Computed values

| compound | space group | theory | N(E$_{F}$) [per eV per atom] |
|---|---|---|---|
| Sr$_{2}$PdCuSb$_{2}$ | P-6m2, #187 | r2SCAN+rVV10 | 0.24 |
| Mg3ZnGa4 | C2/m | r2SCAN meta-GGA | 0.33 |
| Ir (iridium) | P6$_{3}$/mmc, #194 | r2SCAN meta-GGA | 0.94 |
| Ti$_{2}$Ni$_{9}$Si | P4/mmm, #123 | r2SCAN meta-GGA | 0.17 |
| ScZrCu$_{2}$Sn$_{2}$ | P3m1, #156 | r2SCAN meta-GGA | 0.43 |
| La2YGaC | P4/mmm | r2SCAN meta-GGA | 0.42 |
| cesium-intercalated graphite (CsC$_{8}$) | P6$_{2}$22, #180 | r2SCAN meta-GGA | 0.18 |
| TiCoCuZn | F-43m, #216 | r2SCAN meta-GGA | 0.48 |
| Ti$_{6}$GaGe | P-6m2, #187 | r2SCAN meta-GGA | 0.56 |
| Mg$_{5}$Ag$_{4}$In$_{4}$ | I4/m, #87 | r2SCAN meta-GGA | 0.32 |
| MgAg$_{4}$Al$_{2}$ | I4/mmm, #139 | r2SCAN meta-GGA | 0.24 |
| Rb$_{3}$In$_{2}$Bi$_{3}$ | Cmcm, #63 | r2SCAN+rVV10 | 0.059 |